First-principles data

At the PBEsol level, wurtzite AlN (P6_3mc, No. 186) (6 GPa) shows a lattice constant a of 3.088 Å, a lattice constant c of 4.935 Å, a density of 3.340 g/cm³, a mean distance to the nearest neighbour of 1.875 Å, a shortest distance from Al to its first shell of neighbours of 1.875 Å and a longest distance from Al to its first shell of neighbours of 1.887 Å. Experimentally, AlN (P63mc) at ambient pressure has a density of 3.23 g/cm³ (298 K). Experimentally, AlN (wurtzite, P63mc) at ambient pressure has a = 3.112, c = 4.982 Å. According to r²SCAN, Na3AsF6 (C2/m, No. 12) has a density of 3.00 g/cm³, an energy above competing phases of 31 meV/atom and a cohesive energy of 3.80 eV/atom. At the PBE level, L12 PtNi3 (remark: doubtful) shows a mean Fermi velocity of 2.274 10⁵ m/s. According to DD-r2SCANH with spin-orbit coupling, CsRbPb2Br6 (I-42m) has an excess of the least direct gap over the band gap by DD-r2SCANH of 0.00 eV. According to PBEsol, Ga2AlN3 (I-4m2, No. 119) has a lowest optical phonon at the zone centre (negative if imaginary) of 172.0 cm⁻¹, a mean lattice thermal conductivity at 300 K of 116.7 W/(m K), a lattice thermal conductivity across the c axis at 300 K of 133.1 W/(m K) and a mean lattice thermal conductivity at 300 K with a single isotope of each element of 127.7 W/(m K). At the r²SCAN level, an isolated sheet of ordered In0.5Ga0.5S (biaxially strained in plane by +1%) (remark: doubtful) shows a hole mass (harmonic mean over directions) of 2.966 m_e. According to PBEsol, ordered Mg0.25Zn0.75Te (I-42m, No. 121) has a hole mass (harmonic mean over directions) of 0.229 m_e. According to r2SCAN+U, NiRhOF7 (C2/m, No. 12) (remark: the magnetic order is undecided) has a largest atomic moment of 1.76 μB and a size of the spin polarisation at Fermi level of 16 %. At the PBEsol level, InGa2Sb3 (I-4m2) shows a shear modulus (Hill average) of 25.85 GPa, a Young's modulus (Hill average) of 65.79 GPa, an elastic constant C11 of 86.05 GPa, an elastic constant C12 of 21.88 GPa, an elastic constant C13 of 36.11 GPa and an elastic constant C33 of 73.19 GPa. According to r²SCAN, BaMgSnS4 (I-4, No. 82) has a hole mass in the heaviest direction of 2.25 mₑ, a density-of-states mass of the holes of 1.36 mₑ, a holes' distance to the next band at their edge of 0.36 eV, a holes' least distance to the next band, among the states near their edge of 0.27 eV, a ratio of the heavier carrier's mean mass to the lighter one's of 1.59 and a mean mass of the heavier carrier of 1.36 mₑ. At the LDA level, NiAs-type TiAs shows a density of states within about 0.2 eV of the Fermi level of 0.805 states/eV per atom. At the r²SCAN level, O3-NaScO2 shows a density of 3.56 g/cm³, an energy above competing phases of -195 meV/atom and a cohesive energy of 5.81 eV/atom. According to r²SCAN, NaMoO3F (P2_1/m, No. 11) has a computed least direct gap of 3.68 eV. According to PBEsol, vacancy-ordered double perovskite Cs2TeI6 has a volume of 43.5 Å³/atom. At the PBE0 level, PbFCl-type EuBrF shows a band gap by PBE0 of 3.92 eV. According to MS2, CuAu-ordered Ga0.5Al0.5As (P-4m2, No. 115) has a volume of 22.7 Å³/atom. At the GW (G₀W₀@PBEsol) level, NaPF6 (Fm-3m, No. 225) ((001) plane strained biaxially by +4.5%) shows a computed band gap of 12.33 eV. According to r²SCAN, Sc3Ni2GaAl3 (P-6, No. 174) has a density of 4.55 g/cm³, a cohesive energy of 4.58 eV/atom and a states at Fermi level of 0.33 per eV per atom. At the PBE level, Be2InF7 (C2) shows a volume of 13.4 Å³/atom. According to r2SCAN+rVV10, CaNH (I4mm, No. 107) has a volume of 11.6 Å³/atom. According to r2SCAN+rVV10, (ClO2)RuF6 (P2/c, No. 13) has a density of 3.45 g/cm³, an energy above competing phases of -36 meV/atom and a cohesive energy of 3.24 eV/atom. At the r²SCAN level, CmHfTa3C5 (P6_3mc, No. 186) shows a bulk modulus of 261 GPa. At the derived from perturbation theory for the dielectric response (r2SCAN) level, CsPdPSe4 (I4/mcm, No. 140) shows a largest principal refractive index of 2.60 and a mean Born charge of Pd of 0.13 e. According to r2SCAN+D3(BJ), a sheet of TaSn3Se8 (C2/m) (2 layers) (remark: doubtful: the cells may differ in a second way, such as a distortion that only some of them made, so their differences needn't come from the stated change) has a cleavage energy of 0.28 J/m2. According to PBE+D3(BJ), a sheet of CdTeMoO6 (P-421m) (2 layers) has a cleavage energy of 0.53 J/m2. At the r2SCAN+U level, Fe2B3O6(OH)2 (Cm, No. 8) shows a density of 4.03 g/cm³ and an energy above competing phases of 55 meV/atom. At the PBEsol level, B1 RbF shows a lattice constant a of 5.609 Å, a density of 3.933 g/cm³, a mean distance to the nearest neighbour of 2.804 Å and a mean distance from Rb to its 6 nearest neighbours of 2.804 Å. Experimentally, it has a = 5.63 Å (NaCl structure, x-ray diffraction) and a density of 3.844 g/cm³ (NaCl structure, 298 K, X-ray density, X-ray diffraction). According to PBEsol, CdCu2S2 (I4/mmm, No. 139) has a lowest optical phonon at the zone centre (negative if imaginary) of 13.91 cm⁻¹. At the PBEsol level, ordered GaP0.5Sb0.5 (P-4m2, No. 115) shows a shear modulus (Hill average) of 38.55 GPa, a Young's modulus (Hill average) of 96.43 GPa, an elastic constant C11 of 122.5 GPa, an elastic constant C12 of 25.61 GPa, an elastic constant C13 of 45.39 GPa and an elastic constant C33 of 102.6 GPa. According to r²SCAN, MgCuSi (Pnma, No. 62) has a net moment of 0.00 μB/atom. According to HSE06, Mg2ZrBr6 (P21/m) has a computed least direct gap of 0.99 eV. According to r²SCAN, NaCaP (P-62m) has a density of 2.30 g/cm³, an energy above competing phases of 27 meV/atom and a cohesive energy of 3.15 eV/atom.